Computed values

RhFeSe$_{2}$ in P$\bar{4}$m2, tetragonal
functional: r²SCAN+rVV10
shear modulus: 23.0 GPa
Young's modulus: 58.3 GPa
Poisson ratio: 0.27
density: 6.57 g/cm³
hydrostatic bulk modulus: 35.5 GPa
universal anisotropy index: 2.2